* KTe$_3$YZn (space group Cmcm, No. 63): r2SCAN+rVV10 energy above the ground-state hull 15 meV atom⁻¹, atomisation energy per atom 3.68 eV per atom, calculated density 4.92 g cm⁻³, ΔH$_f$ (incl. SOC) -1.265 eV per atom
* AgCl$_8$H$_2$Mn (space group C2/m, No. 12): r2SCAN+U+rVV10 energy above the ground-state hull 32 meV atom⁻¹, calculated density 2.87 g cm⁻³
* Cu$_2$F$_8$KTb (space group I422, No. 97): r²SCAN (remark: 4f levels left out) energy above the ground-state hull 20 meV atom⁻¹, calculated density 4.84 g cm⁻³, total moment (4f moments not included) 0.00 μB per formula unit
* FrCmPo$_2$ (space group R$\bar{3}$m, No. 166): r2SCAN+rVV10 energy above the ground-state hull 0.0 meV atom⁻¹, calculated density 8.42 g cm⁻³, total magnetic moment 0.00 μB per formula unit, ΔH$_f$ (incl. SOC) -1.179 eV per atom
* Cs$_5$GeP$_3$ (space group Pnma, No. 62): r2SCAN+rVV10 energy above the ground-state hull 0.0 meV atom⁻¹, atomisation energy per atom 2.60 eV per atom, calculated density 4.22 g cm⁻³
* BeHgS$_2$ (space group Pmn2$_1$, No. 31): r²SCAN energy above the ground-state hull 84 meV atom⁻¹, atomisation energy per atom 3.19 eV per atom, calculated density 5.90 g cm⁻³, ΔH$_f$ (incl. SOC) -0.656 eV per atom
* FeCm$_2$SbO$_7$ (space group Imma, No. 74): r2SCAN+U energy above the ground-state hull 1 meV atom⁻¹, calculated density 9.18 g cm⁻³, total magnetic moment 0.00 μB per formula unit, ΔH$_f$ (incl. SOC) -2.625 eV per atom
* Cl$_5$CrCs$_2$ (space group P4/mmm, No. 123): r2SCAN+U+rVV10 energy above the ground-state hull 40 meV atom⁻¹, calculated density 3.20 g cm⁻³
* CeNa$_2$S$_6$Sr$_3$ (space group C2/m, No. 12): r2SCAN+rVV10 energy above the ground-state hull 26 meV atom⁻¹, atomisation energy per atom 4.69 eV per atom, calculated density 3.55 g cm⁻³
* BaCs$_2$O$_{12}$P$_4$ (space group I$\bar{4}$, No. 82): r²SCAN energy above the ground-state hull 0.0 meV atom⁻¹, atomisation energy per atom 5.28 eV per atom, calculated density 3.48 g cm⁻³
* cubic perovskite CsF$_3$Hg (space group Pm$\bar{3}$m, No. 221): r²SCAN energy above the ground-state hull 0.0 meV atom⁻¹, atomisation energy per atom 2.96 eV per atom, calculated density 6.72 g cm⁻³, ΔH$_f$ (incl. SOC) -2.191 eV per atom
* C6H16Br4N2Pb (space group P21/c): r2SCAN+rVV10 energy above the ground-state hull 137 meV atom⁻¹, atomisation energy per atom 3.83 eV per atom, calculated density 2.83 g cm⁻³, ΔH$_f$ (incl. SOC) -0.299 eV per atom
* C$_7$H$_7$N$_5$ (space group P2$_1$/c, No. 14): r2SCAN+rVV10 energy above the ground-state hull 174 meV atom⁻¹, atomisation energy per atom 4.99 eV per atom, calculated density 1.47 g cm⁻³
* BrF$_6$GeTl (space group P1, No. 1): r²SCAN energy above the ground-state hull 49 meV atom⁻¹, atomisation energy per atom 3.50 eV per atom, calculated density 5.65 g cm⁻³, ΔH$_f$ (incl. SOC) -2.088 eV per atom
* NaO$_4$RbSe (space group P6$_3$, No. 173): r²SCAN energy above the ground-state hull 27 meV atom⁻¹, atomisation energy per atom 3.74 eV per atom, calculated density 3.16 g cm⁻³
* Ca$_2$SSb$_2$Sr$_2$ (space group I4/mmm, No. 139): r2SCAN+rVV10 energy above the ground-state hull 22 meV atom⁻¹, atomisation energy per atom 4.01 eV per atom, calculated density 3.87 g cm⁻³, ΔH$_f$ (incl. SOC) -1.581 eV per atom
* C$_{14}$H$_{20}$O$_4$ (space group P$\bar{1}$, No. 2): r2SCAN+rVV10 energy above the ground-state hull 126 meV atom⁻¹, atomisation energy per atom 4.68 eV per atom, calculated density 1.49 g cm⁻³
* MgP (space group P4$_2$/mnm, No. 136): r²SCAN energy above the ground-state hull 76 meV atom⁻¹, atomisation energy per atom 3.19 eV per atom, calculated density 2.03 g cm⁻³
* AgAlCd$_2$Te$_4$ (space group I$\bar{4}$2m, No. 121): r2SCAN+rVV10 energy above the ground-state hull 1 meV atom⁻¹, atomisation energy per atom 2.91 eV per atom, calculated density 5.58 g cm⁻³, ΔH$_f$ (incl. SOC) -0.447 eV per atom
* Li2CaPuF8 (space group I-4): r²SCAN energy above the ground-state hull 0.0 meV atom⁻¹, atomisation energy per atom 5.06 eV per atom, calculated density 5.09 g cm⁻³, ΔH$_f$ (incl. SOC) -3.783 eV per atom
* CaCuPmSe$_3$ (space group P2$_1$/m, No. 11): r2SCAN+rVV10 (remark: 4f levels left out) energy above the ground-state hull 41 meV atom⁻¹, calculated density 5.47 g cm⁻³
* CrCs$_2$O$_4$ (space group Pnma, No. 62): r²SCAN energy above the ground-state hull 0.0 meV atom⁻¹, atomisation energy per atom 4.48 eV per atom, calculated density 4.25 g cm⁻³; vs lab value: density = 4.237 g/cm³ (orthorhombic, 298 K)
* Br$_5$Ca$_4$Sb (space group C2/m, No. 12): r2SCAN+rVV10 energy above the ground-state hull 15 meV atom⁻¹, atomisation energy per atom 3.94 eV per atom, calculated density 3.48 g cm⁻³, ΔH$_f$ (incl. SOC) -2.028 eV per atom
* Al$_3$Br$_{12}$Pr (space group P3$_1$21, No. 152): r2SCAN+rVV10 (remark: 4f levels left out) energy above the ground-state hull 12 meV atom⁻¹, calculated density 3.49 g cm⁻³